Calculated properties

| Formula | Symmetry | System | Method | Remark | Result | experiment |
|---|---|---|---|---|---|---|
| monoclinic Ca2C2H | #15 | - | r2SCAN | - | unscreened plasma energy of the conduction electrons 1.72 eV; minimum principal-axis bare plasma energy ħω_p,min 1.56 eV; lowest-energy plasmon 1.74 eV; width of the transparent region above the plasmon frequency 0.00 eV; fraction of incident sunlight absorbed by an opaque specimen 73 %; visible light transmittance of a 10 nm film 77 % | - |
| phi-AgIn2(100) slab | - | In-terminated, with Ag beneath | r2SCAN | - | mean tensile surface stress (τ11 + τ22)/2 0.1 N/m | - |
| Ti2Pt2InSb | I-42d | - | r2SCAN | - | maximum phonon frequency 266 cm-1; average phonon wavenumber 166 cm-1; Debye characteristic temperature from the first moment of the phonon spectrum 319 K; largest frequency gap in the phonon band structure 23 cm-1; zero-point energy 30.9 meV atom⁻¹; cV(298 K) 0.195 J/(g K) | - |
| triclinic Sr3Al4O9 | #2 | - | r2SCAN | - | maximum phonon frequency 909 cm-1; highest zone-centre LO frequency 909 cm-1; average phonon wavenumber 404 cm-1; Debye characteristic temperature from the first moment of the phonon spectrum 775 K; largest frequency gap in the phonon band structure 37 cm-1; zero-point energy 75.1 meV atom⁻¹ | - |
| orthorhombic Pd4SnTe | #63 | - | HSE06 | - | calculated energy gap 0.0 eV | - |
| MoSCl | F-43m | - | r2SCAN | - | electron effective mass mn* (density of states) 1.8 m0; conduction band effective density of states Nc at 300 K 6.2e+19 cm^-3; energy separation to the next conduction band 0.76 eV; hole mass 9.9 m0; mh* (DOS) 27 m0; effective density of states for holes at T = 300 K 3.6e+21 cm^-3 | - |
| tetragonal BaMgTl | #129 | - | r2SCAN | - | Ba-site Vzz 3.44 ×10²¹ V/m²; asymmetry parameter of the electric field gradient at Ba 0.00; magnitude of CQ(Ba) 19.7 MHz; frequency of the uppermost Ba NQR line 9.83 MHz; Mg-site Vzz 0.15 ×10²¹ V/m²; asymmetry parameter of the electric field gradient at Mg 0.00 | - |
| CdO | Pm-3n | (111) surface, 7.2 Å film | r²SCAN+rVV10 | doubtful: it includes the strain energy of another functional's geometry | surface energy per unit area 0.8 J m-2 | CdO (Fm-3m): mean surface energy 0.5 J/m² (rough surface enthalpy from heat of dissolution of powder, heat of solution calorimetry) |
| chalcopyrite In0.5Al0.5As | - | interstitial Al | r²SCAN+rVV10 with HSE06 band edges | - | E(3+/2+) - E_VBM 0.69 eV; E_CBM - E(3+/2+) 0.95 eV; E(+/0) - E_VBM 1.54 eV; E_CBM - E(+/0) 0.10 eV | - |
| monoclinic ordered Mg0.25Cd0.25Hg0.5S | #6 | - | PBEsol+D3(BJ) | - | calculated minimum direct band gap 0.927 eV | - |
| tetragonal YAu4Cu2 | #139 | - | r2SCAN | - | mean density of states in a window of roughly ±0.2 eV centred on EF 0.477 states/eV per atom | - |
| monoclinic V2Rh3Pt4 | #12 | - | r2SCAN | - | DOS at EF 0.95 per eV per atom | - |